Computed values

r2SCAN predicts that tetragonal ScRh2P2 (space group I4/mmm) has a unit cell volume (Z = 2) of 146.1 Å³.

r2SCANh predicts that B2 HfCo (space group Pm-3m) has a unit cell volume of 32.40 Å³ and a number of atoms in the cell of 2.

PBEsol predicts that cubic MgTi6In (space group Fm-3m) has a volume of the conventional unit cell (Z = 4) of 554.2 Å³.

vdW-DF-cx gives cubic Pd2AuIn (space group Fm-3m) a volume of the conventional unit cell (Z = 4) of 266.8 Å³.